1. VAu2 (space group Immm): r²SCAN mean Bader basin volume (V) 10.6 Å³, mean Bader basin volume (Au) 19.7 Å³
2. Sc2CoAgC (space group P4/mmm): r²SCAN mean Bader basin volume (Sc) 10.8 Å³, mean Bader basin volume (Co) 15.8 Å³, mean Bader basin volume (Ag) 26.4 Å³, mean Bader basin volume (C) 13.1 Å³
3. YPd3Ga4 (space group P4/mmm): r²SCAN mean Bader basin volume (Y) 16.6 Å³, mean Bader basin volume (Pd) 22.0 Å³, mean Bader basin volume (Ga) 15.6 Å³
4. GeAs4Se8 (space group F-43m): r2SCAN+rVV10 mean Bader basin volume (Ge) 16.5 Å³, mean Bader basin volume (As) 17.6 Å³, mean Bader basin volume (Se) 30.4 Å³
5. Sc2FeIn8 (space group P4/mmm): r²SCAN mean Bader basin volume (Sc) 13.2 Å³, mean Bader basin volume (Fe) 15.1 Å³, mean Bader basin volume (In) 25.1 Å³
6. C2H7N4SBr (space group P-1): r2SCAN+rVV10 mean Bader basin volume (C) 5.7 Å³, mean Bader basin volume (H) 3.0 Å³, mean Bader basin volume (N) 15.1 Å³, mean Bader basin volume (S) 29.8 Å³, mean Bader basin volume (Br) 40.0 Å³
7. Ra3Ti2O7 (space group I4/mmm): r²SCAN mean Bader basin volume (Ra) 25.2 Å³, mean Bader basin volume (Ti) 7.1 Å³, mean Bader basin volume (O) 13.1 Å³
8. CsBiIn2Br6 (space group R3): r2SCAN+rVV10 mean Bader basin volume (Cs) 42.9 Å³, mean Bader basin volume (Bi) 22.3 Å³, mean Bader basin volume (In) 30.7 Å³, mean Bader basin volume (Br) 42.2 Å³
9. RaLaZnAmO5 (space group Fmmm): r²SCAN mean Bader basin volume (Ra) 25.2 Å³, mean Bader basin volume (La) 17.4 Å³, mean Bader basin volume (Zn) 10.7 Å³, mean Bader basin volume (Am) 17.2 Å³, mean Bader basin volume (O) 13.4 Å³
10. CaIr4P3 (space group P4/mmm): r²SCAN mean Bader basin volume (Ca) 11.8 Å³, mean Bader basin volume (Ir) 17.5 Å³, mean Bader basin volume (P) 13.3 Å³
11. Mg2SnS4 (space group Pnma): r²SCAN mean Bader basin volume (Mg) 5.9 Å³, mean Bader basin volume (Sn) 18.0 Å³, mean Bader basin volume (S) 30.8 Å³
12. TiMnP (space group Pnma): r²SCAN mean Bader basin volume (Ti) 9.8 Å³, mean Bader basin volume (Mn) 11.4 Å³, mean Bader basin volume (P) 17.6 Å³
13. Cs4P2Se9 (space group C2/c): r2SCAN+rVV10 mean Bader basin volume (Cs) 39.2 Å³, mean Bader basin volume (P) 15.2 Å³, mean Bader basin volume (Se) 36.8 Å³
14. C15H14O2 (space group P-1): r2SCAN+rVV10 mean Bader basin volume (C) 10.1 Å³, mean Bader basin volume (H) 6.2 Å³, mean Bader basin volume (O) 16.6 Å³
15. LaCuS2 (space group P21/c): r²SCAN mean Bader basin volume (La) 20.3 Å³, mean Bader basin volume (Cu) 13.2 Å³, mean Bader basin volume (S) 24.7 Å³
16. La3IrSn2 (space group Pnma): r²SCAN mean Bader basin volume (La) 25.7 Å³, mean Bader basin volume (Ir) 28.5 Å³, mean Bader basin volume (Sn) 37.6 Å³
17. Fe10GaAl5 (space group I422): r²SCAN mean Bader basin volume (Fe) 14.7 Å³, mean Bader basin volume (Ga) 16.7 Å³, mean Bader basin volume (Al) 7.6 Å³
18. CeHg2 (space group P6/mmm): r²SCAN mean Bader basin volume (Ce) 22.3 Å³, mean Bader basin volume (Hg) 26.3 Å³
19. Ti2Br3Cl3 (space group Pm): r2SCAN+U+rVV10 mean Bader basin volume (Ti) 9.5 Å³, mean Bader basin volume (Br) 34.9 Å³, mean Bader basin volume (Cl) 30.2 Å³
20. 1T-ZrTe2 (space group P-3m1): r2SCAN+rVV10 mean Bader basin volume (Zr) 15.0 Å³, mean Bader basin volume (Te) 38.9 Å³
21. Sr3Pd2O5 (space group Immm): r²SCAN mean Bader basin volume (Sr) 16.1 Å³, mean Bader basin volume (Pd) 16.4 Å³, mean Bader basin volume (O) 13.2 Å³
22. La2Mg16Pd (space group R3m): r²SCAN mean Bader basin volume (La) 30.2 Å³, mean Bader basin volume (Mg) 14.4 Å³, mean Bader basin volume (Pd) 42.9 Å³
23. FeSc2VO6 (space group P1): r2SCAN+U mean Bader basin volume (Fe) 9.6 Å³, mean Bader basin volume (Sc) 8.5 Å³, mean Bader basin volume (V) 7.0 Å³, mean Bader basin volume (O) 12.7 Å³
24. Y2GaSn2 (space group C2/m): r²SCAN mean Bader basin volume (Y) 17.9 Å³, mean Bader basin volume (Ga) 23.6 Å³, mean Bader basin volume (Sn) 34.1 Å³